Computed values

formula; symmetry; theory; result
B2 MgY; -; DFT (PBEsol); cell volume (2 atoms) 53.08 Å³
Cu₂SnTeS₂; Imm2; DFT (r2SCAN); cell volume (Z = 2) 271.0 Å³
RbI₃; I4/mmm; MACE-MPA-0 (machine-learned potential); "cell volume 364.2 Å³; number of atoms in the cell 8; volume per atom 45.52 Å³"
4H-Ge; P6₃/mmc; GFN1-xTB (tight binding); cell volume (8 atoms) 195.1 Å³
K₂Y₂S₃; R3̄m; rev-vdW-DF2; "cell volume (hexagonal axes) 595.1 Å³; number of atoms in the cell 21"
Sc₂P; P4/nmm; DFT (r2SCAN); "cell volume (Z = 2) 111.0 Å³; volume per atom 18.50 Å³"
matlockite-type LaOCl; -; DFT (r2SCAN); "cell volume 117.8 Å³; number of atoms in the cell 6"
Cd₂Zn₂SeTe₃; Pmm2; PET-OMat-S (machine-learned potential); "cell volume 249.6 Å³; number of formula units Z 1"
K2TeI4; I4/mmm; PBEsol+D3; "cell volume 583.3 Å³; number of formula units Z 2"
HfMoCo₄; F4̄3m; optB88-vdW; "cell volume 302.8 Å³; number of atoms in the cell 24"
BeMgGe₂P₄; I4̄; DFT (r2SCAN); cell volume (Z = 2) 315.0 Å³
Cd4STe3; P-43m; Stillinger-Weber (force field); "cell volume 252.1 Å³; number of atoms in the cell 8"
PrScPt₂Zn; F222; PBEsol+U; "cell volume 399.8 Å³; number of formula units Z 4"
SrMgGaGe₂; I4̄m2; DFT (r2SCAN); cell volume (10 atoms) 223.9 Å³
C14 Laves phase TiCr₂; -; PBE0; "cell volume 163.9 Å³; number of atoms in the cell 12"
SrCaO₂; R3̄m; DFT (r2SCAN); "cell volume (hexagonal axes) 186.5 Å³; number of atoms in the cell 12"